Calculated properties

When TaS2 on 4H-SiC(0001) is calculated with r2SCAN, the interfacial energy per unit area (γ_int) is 1.47 J/m^2.
When a Ca/InGaP2(110) Schottky junction is calculated with r2SCAN, the interfacial energy per unit area (γ_int) is -2.95 J/m^2.
When a MgCu2/Ge(001) Schottky junction is calculated with r2SCAN, the interfacial energy per unit area (γ_int) is 0.56 J/m^2.
When a NiZn/Si(111) Schottky junction is calculated with r2SCAN, the interfacial energy per unit area (γ_int) is 0.09 J/m^2.
We ran r2SCAN on AuAl2 on β-Ga2O3(001) and found that its interfacial energy per unit area (γ_int) is -2.36 J/m^2.
When an IrGa/GaN(000-1) Schottky junction is calculated with r2SCAN, the interfacial energy per unit area (γ_int) is 1.51 J/m^2.
We ran r2SCAN on a TiS/diamond(111) Schottky junction and found that its interfacial energy per unit area (γ_int) is 3.17 J/m^2.
We ran r2SCAN on a RuAl/BAs(110) Schottky junction and found that its interfacial energy per unit area (γ_int) is 1.42 J/m^2.